1. AlH2P3O10·2H2O [P2/c]: HSE06 calculated Eg^dir 7.78 eV, calculated band gap including spin-orbit coupling 7.78 eV
2. Au2LuTlBr6 [P1]: HSEsol calculated Eg^dir 3.84 eV, calculated band gap including spin-orbit coupling 3.39 eV, calculated density 6.01 g/cm3, energy above the convex hull of competing phases 62 meV atom⁻¹
3. ferroelectric TaLiO3: B3LYP calculated Eg^dir 5.64 eV [observed: smallest direct gap = 4.9 eV (298 K)]
4. Cs2Ce2Se5 [Cmce]: HSE06 calculated Eg^dir 1.15 eV, calculated band gap including spin-orbit coupling 0.91 eV, calculated smallest direct gap including spin–orbit coupling (SOC) 0.91 eV
5. ZnRe2O8 [P-3m1]: HSE06 calculated Eg^dir 5.71 eV
6. U2BaRb2S7 [I4/mmm]: HSE06 calculated Eg^dir 2.03 eV
7. ZrPbCl6 [C2/m]: r2SCAN+rVV10 calculated Eg^dir 3.41 eV, calculated band gap including spin-orbit coupling 3.14 eV
8. CoTbH4 [Cmcm]: HSE06 (remark: 4f levels left out) calculated Eg^dir 1.56 eV